DFT results

Task: estimate the DFT (r2SCAN) result for Ga<sub>3</sub>PtRh<sub>2</sub>Sc<sub>3</sub> in P-62m.
Answer: Drude plasma energy ħΩ_p 3.69 eV, root mean square (RMS) electron velocity on the Fermi surface 3.70 ×10⁵ m/s, product of electrical resistivity ρ and carrier mean free path λ 15.0 ×10⁻¹⁶ Ω m², smallest intraband plasma frequency 3.16 eV, largest principal plasma frequency 4.57 eV and electrical resistivity times electron mean free path (ρ·λ) for transport along the best axis 11.9 ×10⁻¹⁶ Ω m²

Task: estimate the r²SCAN+rVV10 result for Sr3Ca2Ir in C2/c.
Answer: Drude plasma energy ħΩ_p 2.11 eV, root mean square (RMS) electron velocity on the Fermi surface 3.41 ×10⁵ m/s, product of electrical resistivity ρ and carrier mean free path λ 40.0 ×10⁻¹⁶ Ω m², smallest intraband plasma frequency 1.96 eV, largest principal plasma frequency 2.34 eV and electrical resistivity times electron mean free path (ρ·λ) for transport along the best axis 34.1 ×10⁻¹⁶ Ω m²

Task: estimate the DFT (r2SCAN) result for CuYbSi in P6<sub>3</sub>/mmc.
Answer: Drude plasma energy ħΩ_p 3.32 eV, root mean square (RMS) electron velocity on the Fermi surface 2.01 ×10⁵ m/s, product of electrical resistivity ρ and carrier mean free path λ 16.5 ×10⁻¹⁶ Ω m², smallest intraband plasma frequency 0.91 eV, largest principal plasma frequency 4.02 eV and electrical resistivity times electron mean free path (ρ·λ) for transport along the best axis 12.0 ×10⁻¹⁶ Ω m²

Task: estimate the DFT (r2SCAN) result for BaAgAu2Ga in I-4m2.
Answer: Drude plasma energy ħΩ_p 4.92 eV, root mean square (RMS) electron velocity on the Fermi surface 7.68 ×10⁵ m/s, product of electrical resistivity ρ and carrier mean free path λ 16.1 ×10⁻¹⁶ Ω m², smallest intraband plasma frequency 3.84 eV, largest principal plasma frequency 5.38 eV and electrical resistivity times electron mean free path (ρ·λ) for transport along the best axis 13.5 ×10⁻¹⁶ Ω m²